Sr3As8Te3 (space group Pmn21) by r2SCAN+rVV10 -> total magnetic moment per formula unit 0.00 μB
Hf₃Mn₅Zn₂ (space group Amm2) by DFT (PBEsol) (remark: doubtful; another spin order may be lower) -> total magnetic moment per formula unit 1.31 μB
BeBO₂F (space group Pna2₁) by DFT (r2SCAN) -> total magnetic moment per formula unit 0.00 μB
Ni₂Th₇O₁₂ (space group P3̄m1) by r2SCANh -> total magnetic moment per formula unit 0.00 μB
FeCr3O6 (space group R-3) by r2SCAN+U -> total magnetic moment per formula unit 0.00 μB
Ba₂GdInTe₅ (space group Cmc2₁) by r2SCAN0 (remark: in its own antiferromagnetic order) -> total magnetic moment per formula unit 0.00 μB
CuAl₂S₄ (space group Fd3̄m) by r2SCAN+rVV10 -> total magnetic moment per formula unit 0.00 μB
Cr₂VMoO₈ (space group Imm2) by r2SCAN+U -> total magnetic moment per formula unit 7.00 μB
CaPbHgO4 (space group P2/m) by DFT (r2SCAN) -> total magnetic moment per formula unit 0.00 μB
YRh₃ (space group R3̄m) by DFT (PBE) -> total magnetic moment per formula unit 0.00 μB
Fe₃Al₂Si₄ (space group Cmcm) by DFT (PBEsol) -> total magnetic moment per formula unit 0.00 μB
Ni(BrO₃)₂ (space group P2₁) by r2SCAN+U (remark: the magnetic order is undecided) -> total magnetic moment per formula unit 2.00 μB
Be₂HfF₈ (space group P4/nnc) by DFT (r2SCAN) -> total magnetic moment per formula unit 0.00 μB
Pt₂Ga₂Pb (space group P6₃/mmc) by DFT (r2SCAN) -> total magnetic moment per formula unit 0.00 μB
Ti5PdZn6 (space group Immm) by DFT (r2SCAN) -> total magnetic moment per formula unit 0.91 μB
CrIr₂Rh (space group I4/mmm) by hybrid DFT (HSE06) (remark: another spin order may be lower) -> total magnetic moment per formula unit 2.23 μB
BaFeTeO₆ (space group P312) by r2SCAN+U (remark: the magnetic order is undecided) -> total magnetic moment per formula unit 4.00 μB
MnFePtNi (space group Pmmm) by DFT (PBE) (remark: another spin order may be lower) -> total magnetic moment per formula unit 7.15 μB
CrCo₂Ir₂ZnGa₂ (space group P4mm) by HISS (remark: another spin order may be lower) -> total magnetic moment per formula unit 7.80 μB
MgTi6C3O6 (space group P-31m) by DFT (r2SCAN) -> total magnetic moment per formula unit 0.00 μB
Co₃RuNi₄Si₄ (space group Pm) by DFT (PBEsol) (remark: another spin order may be lower) -> total magnetic moment per formula unit 0.71 μB
MnPSe₄ (space group I4̄) by DFT (r2SCAN) -> total magnetic moment per formula unit 4.00 μB
AgSmSe₂ (space group R3̄m) by DFT (r2SCAN) (remark: other calculations of this phase find no net moment) -> total magnetic moment per formula unit 5.05 μB
Zn5Te4S (space group P3m1) by r2SCAN+rVV10 -> total magnetic moment per formula unit 0.00 μB
ErGa₆ (space group P4/nbm) by DFT (r2SCAN) (remark: 4f moments left out) -> total magnetic moment per formula unit 0.00 μB
BaMg₂Al₃ (space group P6/mmm) by DFT (PBEsol) -> total magnetic moment per formula unit 0.00 μB
KRuO₃ (space group P2₁/c) by r2SCAN+D3(BJ)-ATM (remark: another spin order may be lower) -> total magnetic moment per formula unit 1.0 μB
AgCu₂AsTe₄ (space group I4̄2m) by r2SCANh -> total magnetic moment per formula unit 0.00 μB
Fe2Pd4Cu3 (space group C2/m) by DFT (r2SCAN) -> total magnetic moment per formula unit 7.46 μB
Mn₃N (space group P6₃22) by HLE17 (remark: other calculations of this phase find no net moment) -> total magnetic moment per formula unit 10.02 μB
Ca₄SiO₆ (space group R3̄c) by DFT (r2SCAN) -> total magnetic moment per formula unit 0.00 μB
RaYMn₂O₆ (space group Pmc2₁) by DFT (r2SCAN) -> total magnetic moment per formula unit 7.0 μB